DFT results

cubic Cu-Ag compound Cu2Ag [Fd-3m] by PBEsol -> conventional cell volume 318.2 Å³, number of formula units Z 8, volume per atom 13.26 Å³
orthorhombic O8SiTi3 [C222] by rigid-ion Morse (force field) -> conventional cell volume 259.4 Å³, number of atoms in the cell 24, volume per atom 10.81 Å³
Ta3AlB8 [P6/mmm] by PBEsol -> conventional cell volume 107.5 Å³, number of formula units Z 1, volume per atom 8.958 Å³
monoclinic C5H3Cl2HgI2Bi [C2/c] by r²SCAN+D3(BJ) -> conventional cell volume (Z = 8) 2466 Å³
Cs3DyEr2Te6 [C2/m] by r²SCAN+rVV10 -> cell volume (24 atoms) 918.2 Å³, volume per atom 38.26 Å³
hexagonal lutetium iodide LuI3 [P63/m] by rev-vdW-DF2 -> cell volume V 331.0 Å³, number of atoms in the cell 8
Al4CO4 [Cmc21] by r²SCAN+rVV10 -> volume of the conventional unit cell 443.2 Å³, number of atoms in the cell 36
InGaAsP [R3m] by r2SCAN -> unit cell volume (hexagonal axes) 291.1 Å³, number of atoms in the cell 12, volume per atom 24.26 Å³